Computed values

crystal	space group	case	method	remark	result
CsZnInAs2	Cccm	-	HSE06+D3	-	theoretical minimum direct band gap 0.70 eV; ρ 5.77 g/cm³; ΔE vs. competing phases 6 meV per atom
Na6TlF12	R-3	-	r2SCAN meta-GGA	-	saturation magnetic polarisation Js 0.13 T
CsMgMnBr5	C2/c	-	r²SCAN+U+rVV10	-	maximum local spin magnetic moment μ_spin within a sphere 4.43 μ_B
Nb6MoPt	I4/mmm	-	r2SCAN meta-GGA	-	electronic density of states at the Fermi level N(EF) 0.79 per eV per atom
CuIn	P63/mmc	-3% [1-100] uniaxial strain	MACE-MPA-0 (machine-learned potential)	-	ΔE vs. the undeformed cell 1.388 meV per atom; uniaxial stress (+ tensile, − compressive) -0.818 GPa
CaIr2Al4	Pnma	-	r2SCAN meta-GGA	-	V/N 17 A^3/atom
half-Heusler NbRuSb	F-43m	-	MACE-MPA-0 (machine-learned potential)	-	V/N 20 A^3/atom
amorphous ZnSnO3	-	Sn vacancy	HSE06 hybrid DFT	this method missed its lab check; a learned potential made the glass; often inside a band	standard deviation of the vertical -3 → -4 trap level above the valence band edge, taken over sites 0.51 eV